{"compound": "CuNi3CaB", "space_group": "P6/mmm", "method": "r²SCAN", "bulk modulus [GPa]": 138}
{"compound": "AuBiBaSe3", "space_group": "P21/m", "method": "r2SCAN+rVV10", "bulk modulus [GPa]": 42}
{"compound": "Zn2AgCa2P3", "space_group": "P63/mmc", "method": "r²SCAN", "bulk modulus [GPa]": 72}
{"compound": "PtCuO3", "space_group": "C2/m", "method": "r2SCAN+U", "bulk modulus [GPa]": 203}
{"compound": "La4PdPt2", "space_group": "C2/m", "method": "r²SCAN", "bulk modulus [GPa]": 49}
{"compound": "Al2Ba3Si2", "space_group": "Immm", "method": "r²SCAN", "bulk modulus [GPa]": 37}
{"compound": "In3Au2AgCa3", "space_group": "P-62m", "method": "r²SCAN", "bulk modulus [GPa]": 59}
{"compound": "Ga6Nb10N", "space_group": "P-31m", "method": "r²SCAN", "bulk modulus [GPa]": 184}